[DD-RSH-CAM] SrCaTeSe in #160, Li(Sr) defect (remark: further charges may be stable): (0/1-) charge transition level above the VBM = 0.37 eV, (0/1-) charge transition level below the CBM = 2.54 eV
[DFT-HSE06] BaAgSF in #129, F(S) defect (remark: further charges may be stable): (1+/1-) charge transition level above the VBM = 1.54 eV, (1+/1-) charge transition level below the CBM = 0.99 eV